First-principles data

r2SCAN+U predicts that Fe₄Cu₃NdO₁₂ [Im-3, #204] (300 K) has an isotopically pure κ_ph of 11 W/m·K, a ρc_v of 3.14 MJ/(m³ K), an anharmonic linewidth/frequency (heat-capacity-weighted, %) of 1.6 and a force from third-order IFCs as % of that from second-order IFCs at classical thermal displacements of 14.